r2SCAN+rVV10 run on NaTlS (R-3m) finished: magnetic moment per atom = 0.00 Bohr magnetons per atom
r2SCAN run on Mn2CrTaO6 (R3) finished: computed smallest direct band-gap energy E_g,dir = 2.16 eV